BaRhN [P4<sub>2</sub>/mmc, no. 131] was studied in r2SCAN, where its λ at the reflectance dip equals 520 nm and its reflectivity at the bottom of the spectral dip equals 27 %.

Fe<sub>3</sub>Pt<sub>2</sub>Ni<sub>5</sub> [P3m1, no. 156] was studied in PBEsol, where its formation energy equals 0.04 eV atom⁻¹.

Within SG4, Ta<sub>3</sub>Mn<sub>2</sub>Ag [P4/mmm, no. 123] is found to have an average volume per atom of 15.1 Å3/atom.

P (010) covered by Ni<sub>3</sub>Se<sub>2</sub> (10-11) was studied in r²SCAN+rVV10 with HSE06 band edges (remark: this method failed a lab check: a barrier's change between two metals on one substrate), where its E<sub>c</sub> − E<sub>F</sub> at the interface equals 0.371 eV and its E<sub>F</sub> − E<sub>v</sub> at the interface equals 0.0215 eV.

Within r²SCAN+D4, with independent particles, Cd<sub>2</sub>Te<sub>3</sub>I<sub>2</sub>Br<sub>2</sub> [P-3m1, no. 164] (gap: own, wavelength: 193, period: 100, width: 30, height: 150) is found to have a film refractive index at 193 nm of 1.83 and an Im(ñ) of the film at 193 nm of 1.37.

Within r2SCAN, Ba<sub>6</sub>N<sub>3</sub>Br<sub>2</sub>F [C2/m, no. 12] is found to have a total magnetic moment per atom of 0.00 μB/atom.

CrHfSnO<sub>6</sub> [P-31c, no. 163] was studied in r²SCAN+U, where its absolute value of eQV_zz/h at the oxygen nucleus equals 4.82 MHz and its highest ν<sub>NQR</sub>(O) equals 1.40 MHz.

CdZn<sub>7</sub>Se<sub>2</sub>Te<sub>6</sub> [Pmm2, no. 25] (-0.8% (010) biaxial strain) was studied in Stillinger-Weber (force field), where its average volume per atom equals 27.3 Å3/atom.

RuRhSb6 [C2/m] was studied in r²SCAN+rVV10, where its average Bader volume of Ru equals 19.7 Å3, its average Bader volume of Rh equals 19.9 Å3 and its average Bader volume of Sb equals 26.4 Å3.

Within OFR2, the (10-11) surface of Cu [R-3m] (10.8 Å film) is found to have an electron work function of 4.70 eV. Measurements on Cu (Fm-3m) find a work function of 4.4 eV (solid, thermionic emission).

SrLa<sub>2</sub>S<sub>2</sub>F<sub>4</sub> [I4/mmm, no. 139] was studied in r2SCAN, where its shear modulus of elasticity equals 47.2 GPa, its modulus of elasticity in tension equals 121 GPa, its Poisson's ratio equals 0.28, its mass density equals 5.15 g/cm3, its incompressibility K equals 91.6 GPa and its universal anisotropy index A^U equals 0.06.

Within r2SCAN, Ca<sub>2</sub>Mg<sub>3</sub>Ga<sub>2</sub> [C2/m, no. 12] is found to have an intensity reflection coefficient at 450 nm of 62 %, an intensity reflection coefficient at 550 nm of 68 %, an intensity reflection coefficient at 633 nm of 69 % and an intensity reflection coefficient at 650 nm of 69 %.

Antisite vanadium on the Y sublattice in scheelite-type yttrium vanadate was studied in r²SCAN with HSE06 band edges, where its unpaired-electron count n<sub>unp</sub> at a net charge of +2 equals 0.00, its unpaired-electron count n<sub>unp</sub> at a net charge of +1 equals 1, its unpaired-electron count n<sub>unp</sub> at a net charge of 0 equals 2 and its unpaired-electron count n<sub>unp</sub> at a net charge of -1 equals 3.

Cs<sub>2</sub>TeS<sub>4</sub> [C2/m, no. 12] was studied in r²SCAN+rVV10, where its formation energy equals -0.79 eV atom⁻¹.

Within r²SCAN+rVV10, RbZnAuS2 [Cmme] is found to have an electron band mass of 0.51 m_e.

Hf<sub>3</sub>InN [Cmcm, no. 63] was studied in r2SCAN, where its unit-cell parameter a equals 3.329 angstrom, its lattice parameter b equals 11.75 angstrom, its lattice constant c equals 9.046 angstrom, its mass density equals 12.47 g/cm3, its average nearest-neighbor distance ⟨d<sub>NN</sub>⟩ equals 2.388 angstrom and its avg. distance from In to its 11 NNs equals 3.082 angstrom.